Computed values

stannite CZGeSe, electron transport by HSE06 + spin-orbit coupling → highest power factor over relaxation time (with a coefficient of at least 100 microvolt per K, 300 K) 1.2 ×10¹⁰ W/(m K² s), highest power factor over relaxation time (with a coefficient of at least 100 microvolt per K, 600 K) 12 ×10¹⁰ W/(m K² s)
DyAgTe2 [P-421m, no. 113], electron transport by DFT-HSE06 → highest power factor over relaxation time (with a coefficient of at least 100 microvolt per K, 300 K) 8.5 ×10¹⁰ W/(m K² s), highest power factor over relaxation time (with a coefficient of at least 100 microvolt per K, 600 K) 34 ×10¹⁰ W/(m K² s)